Computed values

ordered Mg0.5Hg0.5Se0.5Te0.5 (space group #160)
functional: SevenNet-l3i5 (machine-learned potential)
cell volume V (hexagonal axes): 386.9 Å³
number of atoms in the cell: 12